Computed values

cubic ZrIr (No. 221) by hybrid DFT (HSE06) => volume of the unit cell 35.52 Å³, number of atoms in the cell 2, volume per atom 17.76 Å³